We ran r²SCAN on a (100)-oriented surface of orthorhombic BaPtGa2 (Cmcm, No. 63) (outermost layer BaPtGa2, subsurface BaPtGa2) and found that its displacement of surface barium atoms away from the middle of the slab is -0.06 Å, its displacement of surface platinum atoms away from the middle of the slab is -0.17 Å and its displacement of surface gallium atoms away from the middle of the slab is 0.04 Å.